DFT results

| crystal | space group | method | remark | result |
|---|---|---|---|---|
| Sr2NiPd3As4 | P-4m2 | r2SCAN | - | volume of the conventional unit cell (Z = 1) 194.5 Å³ |
| Au3Sn4 | R-3m | HSE06 | - | volume of the conventional unit cell (hexagonal axes, 21 atoms) 507.3 Å³ |
| Sr2TiTaO6 | P4/mmm | SevenNet-0 (machine-learned potential) | - | volume of the conventional unit cell (10 atoms) 129.5 Å³; volume per atom 12.95 Å³ |
| rock-salt SrSe | #225 | AM05 | - | volume of the conventional unit cell 241.0 Å³; number of formula units Z 4 |
| AlBNP | #160 | PBE+D3 | - | volume of the conventional unit cell (hexagonal axes) 137.7 Å³; number of atoms in the cell 12 |
| cubic Nb₃Sn | - | LDA | - | volume of the conventional unit cell 141.4 Å³; number of formula units Z 2; volume per atom 17.68 Å³ |
| Mo₂Ir | #225 | MACE-MPA-0 (machine-learned potential) | - | volume of the conventional unit cell 214.3 Å³; number of atoms in the cell 12; volume per atom 17.86 Å³ |
| Y₂BiS | #227 | r2SCAN | - | volume of the conventional unit cell (Z = 16) 1667 Å³; volume per atom 26.04 Å³ |
| Mn₅Co₆In | #65 | PBEsol | - | volume of the conventional unit cell 278.7 Å³; number of atoms in the cell 24 |
| Sb₂Te₂S | #166 | rev-vdW-DF2 | - | volume of the conventional unit cell (hexagonal axes) 447.1 Å³; number of atoms in the cell 15 |
| MgHg₅S₆ | #21 | PBEsol | doubtful | volume of the conventional unit cell (Z = 2) 599.7 Å³; volume per atom 24.99 Å³ |
| Y₄S₅ | #87 | LDA | - | volume of the conventional unit cell (18 atoms) 392.6 Å³ |
| Sc₂H₃P₃O₉ | #176 | r2SCAN+rVV10 | - | volume of the conventional unit cell (34 atoms) 446.7 Å³ |
| Cu₆Mn₂S₅ | #9 | r2SCAN | - | volume of the conventional unit cell (Z = 4) 862.7 Å³ |
| Tl₄TbTe₅ | #166 | r2SCAN+rVV10 | - | volume of the conventional unit cell (hexagonal axes, Z = 3) 1005 Å³ |
| ZrTiCu | #129 | SevenNet-l3i5 (machine-learned potential) | - | volume of the conventional unit cell 102.6 Å³; number of formula units Z 2 |
| HfGe3O8 | P2 | PBEsol | - | volume of the conventional unit cell (12 atoms) 118.8 Å³ |
| MgTaNbO6 | P42nm | PBEsol | - | volume of the conventional unit cell 204.7 Å³; number of formula units Z 2 |
| ScPt₂Ga | #194 | PET-MAD-S 1.6 (machine-learned potential) | - | volume of the conventional unit cell (Z = 2) 136.2 Å³ |
| alpha-Zr | - | PBEsol | - | volume of the conventional unit cell (2 atoms) 44.97 Å³; volume per atom 22.49 Å³ |
| Rb₅CuSe₃ | #189 | PET-MAD-S 1.6 (machine-learned potential) | - | volume of the conventional unit cell (9 atoms) 360.6 Å³ |
| L12 LaPd₃ | - | r2SCAN | - | volume of the conventional unit cell 74.20 Å³; number of formula units Z 1 |
| BaCd4La | F-43m | PBEsol | - | volume of the conventional unit cell 640.4 Å³; number of formula units Z 4 |
| FePtO3 | Cmmm | SevenNet-l3i5 (machine-learned potential) | - | volume of the conventional unit cell 220.9 Å³; number of formula units Z 4; volume per atom 11.05 Å³ |